MgPt(BO3)2 (space group R-3) was studied in DFT-r2SCAN, where its V/N equals 9.2 A^3/atom.
Within DFT-r2SCAN, IrPt2Ge4 (space group C2/m) is found to have a plasma energy of 3.70 eV, a square root of the mean-square Fermi velocity of 6.31 ×10⁵ m/s, a bulk resistivity × electron mean free path of 24.0 ×10⁻¹⁶ Ω m², a lowest free-carrier plasma energy of 2.25 eV, a largest principal plasma frequency of 4.83 eV and a product of resistivity and electron mean free path along the most favourable axis of 14.7 ×10⁻¹⁶ Ω m².
Sc8Co2In (space group #12) was studied in DFT-r2SCAN, where its Sc 3d partial density of states at the Fermi level per eV per Sc atom equals 0.79, its Co 3d partial density of states at the Fermi level per eV per Co atom equals 0.35, its In 5s partial density of states at the Fermi level per eV per In atom equals 0.011 and its In 5p partial density of states at the Fermi level per eV per In atom equals 0.27.
Cs4Au2HI (space group #63) was studied in r2SCAN+rVV10, where its E_above_hull equals 73 meV per atom, its cohesion energy equals 2.43 eV per atom, its D_calc equals 5.59 g/cm³ and its formation energy per atom including spin-orbit coupling equals -0.579 eV per atom.
La3ScSn2 (space group #71) was studied in DFT-r2SCAN, where its μ0M equals 0.13 T and its Fermi-level spin polarization equals 37 %.
Within DFT-r2SCAN, Sr2P2TeO9 (space group #2) (at 600 K) is found to have a grain-interior phonon thermal conductivity parallel to a at 100 nm grain size of 0.85 W/m·K, a phonon thermal conductivity in the b direction inside one 100 nm grain of 1.1 W/m·K and an intragrain lattice thermal conductivity along c for a grain size of 100 nm of 0.95 W/m·K.
Within r2SCAN with HSE06 band edges, Pm on Na's site in KNa2BO3 (space group Pmmn) (remark: further charges may be stable) is found to have a zero-phonon transition energy for hole capture by the q = +1 defect of 3.48 eV, a dFC (hole capture, initial charge state +1) of 1.00 eV, a ⟨ħω⟩ (h⁺ capture, initial q = +1) of 59 meV, a lower limit on the Huang–Rhys factor for hole capture by a center of charge +1 of 16.9, a classical hole capture barrier from the configuration coordinate diagram (initial charge +1) of 1.52 eV and a photoluminescence peak energy for radiative recombination of a valence-band hole with the defect in charge state +1 of 2.47 eV.
Within DFT-HSE06, Rb2PtO2 (space group #139) is found to have a calculated smallest direct gap of 2.87 eV.
Within DFT-r2SCAN, KIn(SeO4)2 (space group #148) is found to have an average K Bader charge of 0.91 e, an average In Bader charge of 2.12 e, an average Se Bader charge of 2.98 e and an average O Bader charge of -1.12 e.
MgYLu2O (space group P4/mmm) was studied in DFT-r2SCAN, where its E_form equals -1.26 eV per atom.
Within HSE06+D3, KAg2PS4 (space group #121) is found to have an E_form of -0.60 eV per atom.
Ca2AgGa6Sn (space group P-4m2) was studied in DFT-r2SCAN, where its absorptive part ε2 of the interband dielectric function averaged from 800 to 2500 nm equals 29.